NaWO3 (space group Pm-3m) by r2SCAN -> smallest principal value of ħω_p 5.40 eV, E_p,mid/E_p,max of the three principal plasma energies 1, solar absorptivity of a planar surface 23 %, daylight transmittance at a film thickness of 10 nm 95 %, plasmonic quality factor −ε_1/ε_2 at 633 nm 8.72, R(633 nm) 91 %
Rb₇Na₆Cu₃₀Au₁₄ (space group P4/mmm, #123), wavelength: 633, thickness: 10 by r2SCAN -> smallest principal value of ħω_p 0.75 eV, E_p,mid/E_p,max of the three principal plasma energies 1, optical transmission window width above the lowest-energy plasmon 0.00 eV, R(633 nm) 31 %, plasmonic quality factor −ε_1/ε_2 at 633 nm 0.00, L* value 67